According to DFT-PBEsol, Be2ZnCdS4 in Pm, No. 6 has a bulk modulus K of 80 GPa.
According to DFT-PBEsol, Fe5AlS8 in F-43m, No. 216 has a bulk modulus K of 148 GPa.
According to DFT-r2SCAN, MgPd5Se in P4/mmm, No. 123 has a bulk modulus K of 140 GPa.
According to PET-OMAD-S (machine-learned potential), Ru3Pt2Ag in Cm has a bulk modulus K of 250 GPa.